Simulation summary

rhombohedral SnGe3Se2Te2 (space group #160) was studied in r2SCAN+rVV10, where its hole eff. mass (directional harmonic avg.) equals 0.183 m_0. Within DD-r2SCANH, orthorhombic Sr2CdSb2 (space group #36) is found to have a calculated minimum direct band gap of 1.451 eV. Within r2SCAN, skutterudite iridium triphosphide (space group #204) is found to have a low-frequency dielectric constant of 15.9. Within r2SCAN, monoclinic CaRuSi2 (space group #11) is found to have a reflectance at a wavelength of 450 nm of 42 %, a reflectance at a wavelength of 550 nm of 41 %, a reflectance at a wavelength of 633 nm of 41 % and a reflectance at a wavelength of 650 nm of 42 %.